Simulation summary

Crystal, Space group, Functional, Remark, Result
monoclinic NiTiTe4, "P2_1/m, monoclinic", r2SCAN+rVV10, -, unit cell volume (12 atoms) 307.3 Å³
orthorhombic Ca3LaSn2, "Pmc2_1, orthorhombic", r2SCAN meta-GGA, -, cell volume V 392.6 Å³; number of formula units Z 2
cubic Pb2AlTaO6, "Fm-3m, cubic", r2SCAN meta-GGA, -, volume of the unit cell (40 atoms) 483.7 Å³
hexagonal AcCd2, "P6/mmm, hexagonal", r2SCAN meta-GGA, -, unit cell volume 89.76 Å³; number of atoms in the cell 3
rhombohedral Li2TaNbO6, "R3, rhombohedral", PET-OMat-S+D3(BJ) (machine-learned potential), -, cell volume V (hexagonal axes) 318.8 Å³; number of atoms in the cell 30
Sr2HgS3, Cmcm, r2SCAN meta-GGA, -, unit-cell volume (Z = 8) 1327 Å³
tetragonal CaGeN2, "I-42d, tetragonal", r2SCANh, -, unit cell volume (16 atoms) 209.0 Å³
NiZn3, Fm-3m, r2SCAN meta-GGA, -, unit-cell volume (Z = 4) 201.1 Å³
orthorhombic Ru2CuAl, "Pmn2_1, orthorhombic", DFT (PBEsol), -, cell volume V 104.5 Å³; number of atoms in the cell 8
Zr2Ta2AgAu, P4mm, SOGGA11, -, cell volume V 117.5 Å³; number of atoms in the cell 6
1T-vanadium(IV) selenide, "P-3m1, trigonal", AM05, it relaxed far from the starting structure, unit cell volume 68.10 Å³; number of formula units Z 1
monoclinic ordered Sr0.5Ca0.5Se2, "C2, monoclinic", HSE06 hybrid DFT, -, cell volume (12 atoms) 332.8 Å³
SnSi5, I-4m2, PET-OMAD-S (machine-learned potential), -, unit-cell volume (Z = 2) 265.3 Å³
trigonal BeZnSe2, "P3m1, trigonal", DFT (PBE), -, conventional cell volume 81.77 Å³; number of atoms in the cell 4
orthorhombic magnesium gallium oxide, "Cmce, orthorhombic", DFT (PBEsol), -, unit cell volume (Z = 4) 304.8 Å³; volume per atom 10.89 Å³
tetragonal Ta3MoW4, "P4/mmm, tetragonal", r2SCAN meta-GGA, -, cell volume (Z = 1) 132.2 Å³
tetragonal TiAg, "P4/nmm, tetragonal", EAM (force field), -, conventional cell volume 70.81 Å³; number of formula units Z 2
orthorhombic niobium(IV) bromide, "Fdd2, orthorhombic", r2SCAN+D4, -, volume of the unit cell 2302 Å³; number of atoms in the cell 80; volume per atom 28.77 Å³
monoclinic tetrachlorotitanium, "P2/c, monoclinic", rev-vdW-DF2, -, cell volume V (10 atoms) 247.4 Å³
tetragonal TiRu4BeSi2, "I4_1/amd, tetragonal", r2SCAN meta-GGA, -, unit-cell volume 395.8 Å³; number of formula units Z 4
monoclinic La3Rh2In3, "C2/m, monoclinic", DFT (PBEsol), -, unit-cell volume (Z = 2) 401.4 Å³; volume per atom 25.09 Å³
V3Zn, P4/mmm, PET-OMat-S (machine-learned potential), -, volume of the conventional unit cell (Z = 1) 54.95 Å³
tetragonal TiTaCu, "P4/nmm, tetragonal", EAM (force field), -, volume of the conventional unit cell (Z = 2) 96.95 Å³; volume per atom 16.16 Å³
V3C2, R-3c, MACE-MPA-0 (machine-learned potential), -, unit cell volume (hexagonal axes) 306.4 Å³; number of formula units Z 6